First-principles data

Within DFT (r2SCAN), InGa3O6 (R3) is found to have a unit cell volume (hexagonal axes) of 310.4 Å³ and a number of formula units Z of 3.
Within DFT (r2SCAN), GeHfO3 (Amm2) is found to have a unit cell volume of 137.1 Å³, a number of atoms in the cell of 10 and a volume per atom of 13.71 Å³.
Within rVV10, NbTaS4 (#187) is found to have a unit cell volume of 118.7 Å³ and a number of formula units Z of 1.
Within DFT (PBEsol), CuCoW2 (#123) is found to have a unit cell volume (4 atoms) of 52.75 Å³ and a volume per atom of 13.19 Å³.
Within DFT (r2SCAN), In3Al8BiP12 (P1) is found to have a unit cell volume (24 atoms) of 540.2 Å³ and a volume per atom of 22.51 Å³.
ZnIn (Pm-3m) was studied in PET-MAD-S 1.6 (machine-learned potential), where its unit cell volume (2 atoms) equals 40.41 Å³ and its volume per atom equals 20.21 Å³.
antifluorite copper(I) telluride was studied in DFT (PBE), where its unit cell volume (12 atoms) equals 235.4 Å³.
AlCoSi2Te6 (#146) was studied in r²SCAN+rVV10, where its unit cell volume (hexagonal axes, Z = 3) equals 816.0 Å³.
Within DFT (PBE), SnSiGe2 (#115) is found to have a unit cell volume (4 atoms) of 102.8 Å³.
TaAgRb2S4 (#70) was studied in HSEsol, where its unit cell volume equals 1883 Å³ and its number of formula units Z equals 8.
Within mBEEF, Al2In4PAs5 (#156) is found to have a unit cell volume (Z = 1) of 313.1 Å³.
SnAg6SO8 (#141) was studied in MACE-MPA-0 (machine-learned potential), where its unit cell volume (Z = 4) equals 979.7 Å³ and its volume per atom equals 15.31 Å³.